When HfCl2 (R3m) is calculated with r2SCAN+D3(BJ), the unit cell volume (hexagonal axes, 9 atoms) is 186.8 Å³ and the volume per atom is 20.76 Å³.
We ran DFT (r2SCAN) on LiMg₄Au₅Ge₅ (Imm2) and found that its cell volume (Z = 2) is 584.7 Å³.
When KLaTiO4 (P4/nmm) is calculated with r2SCAN+rVV10, the unit-cell volume is 196.1 Å³, the number of formula units Z is 2 and the volume per atom is 14.01 Å³.
When Ti₂BiAs (R-3m) is calculated with DFT-LDA, the volume of the conventional unit cell (hexagonal axes, Z = 3) is 228.5 Å³.
We ran DFT (r2SCAN) on La3BiAl4O12 (Im-3m) and found that its cell volume is 431.2 Å³, its number of formula units Z is 2 and its volume per atom is 10.78 Å³.
We ran PET-MAD-S 1.6 (machine-learned potential) on AgAl₃ (Pmmn) and found that its unit-cell volume (8 atoms) is 129.5 Å³.
We ran r2SCAN+D3(BJ)-ATM on RbCaAt3 (P63/mmc) and found that its unit cell volume is 483.0 Å³, its number of formula units Z is 2 and its volume per atom is 48.30 Å³.
When PbBeS₂ (R-3m) is calculated with DFT (PBE), the unit cell volume (hexagonal axes, 12 atoms) is 225.7 Å³ and the volume per atom is 18.81 Å³.
When CoGeO₃ (Fdd2) is calculated with r2SCAN+U, the conventional cell volume (Z = 16) is 841.6 Å³.
We ran DFT (r2SCAN) on Na₄Au₂PBi (Amm2) and found that its unit cell volume (Z = 2) is 387.2 Å³ and its volume per atom is 24.20 Å³.
We ran PET-OMat-S+D3(BJ) (machine-learned potential) on Y2Se3 (R-3m) and found that its cell volume (hexagonal axes) is 414.1 Å³ and its number of formula units Z is 3.
We ran DFT (r2SCAN) on delta-VO(PO₄) and found that its cell volume is 715.7 Å³, its number of formula units Z is 8 and its volume per atom is 12.78 Å³.